DFT results

In2GaAlN4 (Aem2) / DFT (r2SCAN) / conventional cell volume 417.9 Å³ / number of atoms in the cell 32
Ca2TiO9P2 (Cc, monoclinic) / DFT (r2SCAN) / conventional cell volume 639.0 Å³ / number of atoms in the cell 56
sphalerite ZnSe / rSCAN / conventional cell volume 181.8 Å³ / number of formula units Z 4 / volume per atom 22.73 Å³
Ru2PtTi (P4/mmm, tetragonal) / LAK / conventional cell volume (4 atoms) 59.22 Å³